DFT results

BaMgPtAl (R3m, no. 160) was studied in r2SCAN meta-GGA, where its states at Fermi level with spin-orbit coupling equals 0.49 per eV per atom. Within r2SCAN meta-GGA, BaIrSn (P21/c, no. 14) is found to have a states at Fermi level with spin-orbit coupling of 0.50 per eV per atom. Within r2SCAN+rVV10, CsRbPo4 (P4/mmm) is found to have a states at Fermi level with spin-orbit coupling of 0.38 per eV per atom. Within r2SCAN+rVV10, AgSnBi (R-3m, no. 166) is found to have a states at Fermi level with spin-orbit coupling of 0.27 per eV per atom. Within r2SCAN meta-GGA, La2IrZn2 (C2/m, no. 12) is found to have a states at Fermi level with spin-orbit coupling of 0.66 per eV per atom and a cohesive energy with spin-orbit coupling of 3.95 eV/atom. Within r2SCAN meta-GGA, CuPtSbO6 (P-31c, no. 163) is found to have a states at Fermi level with spin-orbit coupling of 0.36 per eV per atom. TiVWMn (F-43m, no. 216) was studied in r2SCAN meta-GGA, where its states at Fermi level with spin-orbit coupling equals 0.68 per eV per atom and its cohesive energy with spin-orbit coupling equals 5.03 eV/atom. Within r2SCAN meta-GGA, CuAuSe3 (Pnma, no. 62) is found to have a states at Fermi level with spin-orbit coupling of 0.31 per eV per atom. Within r2SCAN meta-GGA, Hf3Co (Cmcm, no. 63) is found to have a states at Fermi level with spin-orbit coupling of 0.98 per eV per atom and a cohesive energy with spin-orbit coupling of 5.84 eV/atom. Rh4SnSb (Cmcm) was studied in r2SCAN meta-GGA, where its states at Fermi level with spin-orbit coupling equals 0.70 per eV per atom. Ta4CuGe (I422, no. 97) was studied in r2SCAN meta-GGA, where its states at Fermi level with spin-orbit coupling equals 0.54 per eV per atom. Within r2SCAN meta-GGA, Zr4AlC2Sb (P-6m2, no. 187) is found to have a states at Fermi level with spin-orbit coupling of 0.33 per eV per atom. Mg2Zr3Au3 (P63/mcm) was studied in r2SCAN meta-GGA, where its states at Fermi level with spin-orbit coupling equals 0.53 per eV per atom. Within r2SCAN meta-GGA, YMg2CBi (P4/mmm, no. 123) is found to have a states at Fermi level with spin-orbit coupling of 0.09 per eV per atom. NiIrGe2 (Pmn21, no. 31) was studied in r2SCAN meta-GGA, where its states at Fermi level with spin-orbit coupling equals 0.17 per eV per atom. Hf2MoB2 (P4/mbm, no. 127) was studied in r2SCAN meta-GGA, where its states at Fermi level with spin-orbit coupling equals 0.46 per eV per atom. BaSrAu (P3m1) was studied in r2SCAN+rVV10, where its states at Fermi level with spin-orbit coupling equals 1.10 per eV per atom. Within r2SCAN meta-GGA, Nb2WB2 (P4/mbm) is found to have a states at Fermi level with spin-orbit coupling of 0.23 per eV per atom and a cohesive energy with spin-orbit coupling of 7.22 eV/atom. TaNiPd2 (Pmmn, no. 59) was studied in r2SCAN meta-GGA, where its states at Fermi level with spin-orbit coupling equals 0.51 per eV per atom. WNi3Pd2 (Cmmm) was studied in r2SCAN meta-GGA, where its states at Fermi level with spin-orbit coupling equals 0.56 per eV per atom. Sr2GaSbP (P21/m, no. 11) was studied in r2SCAN+rVV10, where its states at Fermi level with spin-orbit coupling equals 0.44 per eV per atom. Fr3MoS4 (Pmmn, no. 59) was studied in r2SCAN+rVV10, where its states at Fermi level with spin-orbit coupling equals 0.41 per eV per atom. Zr2BiP (R3m, no. 160) was studied in r2SCAN meta-GGA, where its states at Fermi level with spin-orbit coupling equals 0.08 per eV per atom. SrLaSn (P63/mmc, no. 194) was studied in r2SCAN meta-GGA, where its states at Fermi level with spin-orbit coupling equals 0.77 per eV per atom. Sc4Pt2AuZn (R-3m, no. 166) was studied in r2SCAN meta-GGA, where its states at Fermi level with spin-orbit coupling equals 0.63 per eV per atom. RbTl2MnI6 (P1, no. 1) was studied in r2SCAN+U+rVV10, where its states at Fermi level with spin-orbit coupling equals 0.24 per eV per atom. Within r2SCAN+rVV10, Ba2GaSb2 (C2/m, no. 12) is found to have a states at Fermi level with spin-orbit coupling of 0.60 per eV per atom. Within r2SCAN meta-GGA, Mg2InSn3 (P4/mmm, no. 123) is found to have a states at Fermi level with spin-orbit coupling of 0.43 per eV per atom. Within r2SCAN meta-GGA, Ba3Pd4Sn2 (C2/m, no. 12) is found to have a states at Fermi level with spin-orbit coupling of 0.63 per eV per atom. Ca2NiIrSn4 (Amm2, no. 38) was studied in r2SCAN meta-GGA, where its states at Fermi level with spin-orbit coupling equals 0.37 per eV per atom. TiV2Te6 (C2/m, no. 12) was studied in r2SCAN+rVV10, where its states at Fermi level with spin-orbit coupling equals 0.47 per eV per atom. Ni5SiTe2 (I4/mmm, no. 139) was studied in r2SCAN+rVV10, where its states at Fermi level with spin-orbit coupling equals 0.52 per eV per atom.